DFT results

Q: What does r2SCAN+rVV10 give for Mg2HgSe3 in Cmc21?
A: The hydrogenic donor ionization energy ED is 31.6 meV, the donor Bohr radius is 23.7 Å and the static relative permittivity εr screening a point charge is 9.7.